Calculated properties

r2SCAN+rVV10 gives Th3O2S3 in I4/mmm a unit cell volume of 329.1 Å³ and a number of formula units Z of 2.
PET-OMAD-S (machine-learned potential) predicts that Na4HgP2 in R-3m has a unit cell volume (hexagonal axes) of 544.1 Å³, a number of formula units Z of 3 and a volume per atom of 25.91 Å³.
LDA gives SnLa2CaO6 in R-3, rhombohedral a unit cell volume (hexagonal axes, Z = 3) of 418.4 Å³.
PET-OMAD-S (machine-learned potential) gives MoLuN2 in R-3m, rhombohedral a unit cell volume (hexagonal axes) of 130.9 Å³ and a number of formula units Z of 3.